CoMnP₂O₇ (#1) / r2SCAN+U / elastic constant (C11): 191 GPa / elastic constant (C12): 106 GPa / elastic constant (C13): 98.8 GPa / elastic constant (C22): 190 GPa / elastic constant (C23): 119 GPa / elastic constant (C33): 186 GPa
K₂MnSe₂ (#72) / r2SCAN+rVV10 / elastic constant (C11): 36.4 GPa / elastic constant (C12): 21.6 GPa / elastic constant (C13): 17.3 GPa / elastic constant (C22): 46.8 GPa / elastic constant (C23): 10.1 GPa / elastic constant (C33): 53.9 GPa
C₁₈H₃₈Cl₄CrO₄Zn₂ (#2) / r2SCAN+rVV10 / elastic constant (C44): 5.7 GPa / elastic constant (C55): 7.0 GPa / elastic constant (C66): 9.7 GPa / elastic constant (C14): -1.1 GPa / elastic constant (C15): 0.4 GPa / elastic constant (C16): 3.7 GPa
CaFeCoAs₂ (#119) / r²SCAN / elastic constant (C11): 145 GPa / elastic constant (C12): 36.5 GPa / elastic constant (C13): 48.0 GPa / elastic constant (C33): 59.1 GPa / elastic constant (C44): 24.0 GPa / elastic constant (C66): 45.3 GPa
ordered Sc₂AsTe₀.₅Se₀.₅ (#10) / r²SCAN / elastic constant (C46): 17.3 GPa
LaYIn₆ (#123) / r²SCAN / elastic constant (C11): 92.9 GPa / elastic constant (C12): 39.4 GPa / elastic constant (C13): 39.8 GPa / elastic constant (C33): 93.7 GPa / elastic constant (C44): 31.6 GPa / elastic constant (C66): 29.8 GPa
Ca2Pd2In3 (C2/m) / r²SCAN / elastic constant (C44): 50.1 GPa / elastic constant (C55): 30.2 GPa / elastic constant (C66): 24.5 GPa / elastic constant (C15): 1.8 GPa / elastic constant (C25): 0.3 GPa / elastic constant (C35): 20.2 GPa
Cr₂GeVS₆ (#146) / r²SCAN / elastic constant (C11): 167 GPa / elastic constant (C12): 56.8 GPa / elastic constant (C13): 64.8 GPa / elastic constant (C33): 151 GPa / elastic constant (C44): 66.8 GPa / elastic constant (C14): -10.0 GPa